DFT results

formula & symmetry & method & result \\
\hline
InSb3S6 & P21/m & r2SCAN+rVV10 & elastic constant (C44) 10.6 GPa; elastic constant (C55) 6.0 GPa; elastic constant (C66) 0.3 GPa; elastic constant (C15) -2.4 GPa; elastic constant (C25) 0.9 GPa; elastic constant (C35) 4.9 GPa \\
Ni2Ru & C2/m & r²SCAN & elastic constant (C44) 162 GPa; elastic constant (C55) 97.4 GPa; elastic constant (C66) 159 GPa; elastic constant (C15) 29.3 GPa; elastic constant (C25) 7.7 GPa; elastic constant (C35) -50.7 GPa \\
ThGeTe & I4/mmm & r2SCAN+rVV10 & elastic constant (C11) 141 GPa; elastic constant (C12) 52.3 GPa; elastic constant (C13) 59.2 GPa; elastic constant (C33) 120 GPa; elastic constant (C44) 54.5 GPa; elastic constant (C66) 66.1 GPa \\
BaTa2S6 & C2/m & r2SCAN+rVV10 & elastic constant (C44) 11.0 GPa; elastic constant (C55) 19.6 GPa; elastic constant (C66) 23.6 GPa; elastic constant (C15) 18.3 GPa; elastic constant (C25) 9.1 GPa; elastic constant (C35) -4.7 GPa \\
BaS3O9 & P21 & r²SCAN & elastic constant (C44) 9.9 GPa; elastic constant (C55) 16.4 GPa; elastic constant (C66) 12.2 GPa; elastic constant (C15) -3.6 GPa; elastic constant (C25) 3.2 GPa; elastic constant (C35) 5.9 GPa \\
V2Se9 & C2/c & r2SCAN+rVV10 & elastic constant (C46) 2.6 GPa \\
Pr3CBr5 & P-1 & r2SCAN+rVV10 & elastic constant (C44) 14.5 GPa; elastic constant (C55) 12.6 GPa; elastic constant (C66) 11.5 GPa; elastic constant (C14) 2.4 GPa; elastic constant (C15) 2.1 GPa; elastic constant (C16) -1.4 GPa \\
CoAlF6 & P-1 & r2SCAN+U & elastic constant (C11) 88.1 GPa; elastic constant (C12) -18.2 GPa; elastic constant (C13) 35.0 GPa; elastic constant (C22) 90.6 GPa; elastic constant (C23) 38.4 GPa; elastic constant (C33) 154 GPa \\